Computed values

LiPd4PBi2 (P4/mmm); MACE-MPA-0 (machine-learned potential); cell volume V (Z = 1): 196.8 Å³
AlGaZnO4 (R3m); PBE; cell volume V (hexagonal axes, 21 atoms): 224.3 Å³
Li2PbSe2 (P-3m1); r2SCAN; cell volume V: 114.3 Å³; number of formula units Z: 1; volume per atom: 22.85 Å³
C12H10Cl2ZnN2O4 (P-1); HSE06+D3; cell volume V: 325.6 Å³; number of atoms in the cell: 31; volume per atom: 10.50 Å³